Simulation summary

compound, space group, system, method, azimuthally averaged tensile surface stress [N/m]
4H-germanium, -, "(0001) slab, outermost layer Ge, subsurface Ge, pattern: 1 of 2 that end so", r²SCAN, -0.6
tetragonal Bi2La4O, "I4/mmm, tetragonal", "(001) slab, outermost layer La, subsurface Bi", r²SCAN+rVV10, 2.3